We ran r²SCAN on orthorhombic lanthanum ruthenium rhodium boride LaRu2RhB2 (Cccm) and found that its conventional cell volume is 325.0 Å³, its number of atoms in the cell is 24 and its volume per atom is 13.54 Å³.
We ran PET-OMat-S (machine-learned potential) on cubic calcium cobalt oxide CaCo2O4 (Fd-3m) and found that its conventional cell volume (Z = 8) is 613.6 Å³ and its volume per atom is 10.96 Å³.
We ran rev-vdW-DF2 on rhombohedral elemental sulfur (S) (R-3m) and found that its conventional cell volume (hexagonal axes, 18 atoms) is 430.0 Å³.
When cubic chromium copper aluminum carbide Cr3CuAl2C (Fd-3m) is calculated with GGA-PBE, the conventional cell volume (Z = 16) is 1308 Å³ and the volume per atom is 11.68 Å³.
When tetragonal barium lanthanum niobium oxide Ba2LaNbO6 (P4/mmm) is calculated with GGA-PBEsol, the conventional cell volume (10 atoms) is 163.8 Å³.
When orthorhombic cadmium orthovanadate (Cd3V2O8) (Cmce) is calculated with r²SCAN, the conventional cell volume is 693.7 Å³, the number of formula units Z is 4 and the volume per atom is 13.34 Å³.
When Ga3Al2As4P (R3m) is calculated with r2SCAN+D4, the conventional cell volume (hexagonal axes) is 661.5 Å³ and the number of formula units Z is 3.
We ran r2SCAN+D3(BJ) on triclinic C12H16NiO2S8 (P-1) and found that its conventional cell volume is 469.7 Å³, its number of formula units Z is 1 and its volume per atom is 12.04 Å³.
When MoReS3Te (P3m1) is calculated with PBE+D3(BJ), the conventional cell volume is 114.2 Å³, the number of formula units Z is 1 and the volume per atom is 19.04 Å³.
We ran LDA on ilmenite-type sodium metaniobate and found that its conventional cell volume (hexagonal axes) is 369.4 Å³ and its number of atoms in the cell is 30.
We ran GGA-PBEsol on tetragonal Sr-Ca-Au compound SrCa2Au3 (P4/mmm) and found that its conventional cell volume (6 atoms) is 143.3 Å³ and its volume per atom is 23.88 Å³.
When α-stannous telluride is calculated with LDA, the conventional cell volume (hexagonal axes) is 184.6 Å³ and the number of atoms in the cell is 6.
We ran r²SCAN on orthorhombic Co-Ni-Al compound CoNi4Al3 (Cmmm) and found that its conventional cell volume (16 atoms) is 183.2 Å³ and its volume per atom is 11.45 Å³.
When CrPSiO (Pmc21) is calculated with PET-OMat-S (machine-learned potential) (remark: not the ground state), the conventional cell volume is 143.1 Å³ and the number of atoms in the cell is 8.
When GaPSe4 (P-42c) is calculated with rVV10, the conventional cell volume (Z = 2) is 341.1 Å³.
We ran HSE on Ti4Rh4AsP3 (P-43m) and found that its conventional cell volume is 187.8 Å³, its number of formula units Z is 1 and its volume per atom is 15.65 Å³.
We ran r2SCAN+rVV10 on monoclinic C12H18Br4 (Cc) and found that its conventional cell volume is 1461 Å³ and its number of formula units Z is 4.
We ran SevenNet-l3i5+D3(BJ) (machine-learned potential) on rhombohedral beryllium zinc sulfide Be4ZnS5 (R3m) and found that its conventional cell volume (hexagonal axes, Z = 3) is 450.3 Å³.
We ran r²SCAN on tetragonal Na2Mg2PSb (P4mm) and found that its conventional cell volume is 145.2 Å³ and its number of atoms in the cell is 6.
We ran PET-OMat-S (machine-learned potential) on Sn2TeS (P4/mmm) and found that its conventional cell volume (4 atoms) is 117.2 Å³.
When trigonal sodium cadmium vanadium chloride NaCdVCl6 (P-31c) is calculated with r2SCAN+U+rVV10, the conventional cell volume is 426.8 Å³ and the number of atoms in the cell is 18.
We ran SevenNet-l3i5 (machine-learned potential) on Ta2Ag2C (R-3m) and found that its conventional cell volume (hexagonal axes) is 237.5 Å³ and its number of formula units Z is 3.
We ran GGA-PBEsol on trigonal indium gallium phosphide InGaP2 (P3m1) and found that its conventional cell volume is 90.73 Å³ and its number of formula units Z is 1.
When monoclinic cesium thallium antimonide Cs3TlSb2 (C2/m) is calculated with r²SCAN, the conventional cell volume (24 atoms) is 1265 Å³.
When CoZnTe2 (R-3m) is calculated with MACE-MPA-0 (machine-learned potential), the conventional cell volume (hexagonal axes) is 254.2 Å³ and the number of formula units Z is 3.
When NaZnCl3 (R-3) is calculated with r²SCAN, the conventional cell volume (hexagonal axes) is 661.2 Å³ and the number of atoms in the cell is 30.
When rhombohedral MgLu2GeO6 (R3) is calculated with SevenNet-0 (machine-learned potential), the conventional cell volume (hexagonal axes, Z = 3) is 345.0 Å³.
When La2PuB6C3 (R-3m) is calculated with GGA-PBEsol (remark: not the ground state), the conventional cell volume (hexagonal axes) is 437.6 Å³, the number of formula units Z is 3 and the volume per atom is 12.16 Å³.
When rhombohedral vanadium boride VB3 (R-3m) is calculated with r²SCAN, the conventional cell volume (hexagonal axes) is 186.1 Å³, the number of formula units Z is 6 and the volume per atom is 7.754 Å³.
When Ca3Pr3Th2Zn4 (P4/mmm) is calculated with r²SCAN, the conventional cell volume (Z = 1) is 358.2 Å³.
When rutile HfO2 (P42/mnm) is calculated with LDA, the conventional cell volume (6 atoms) is 72.38 Å³.
When tetragonal beryllium cadmium telluride BeCd3Te4 (I-42m) is calculated with vdW-DF3-opt1, the conventional cell volume (16 atoms) is 497.6 Å³.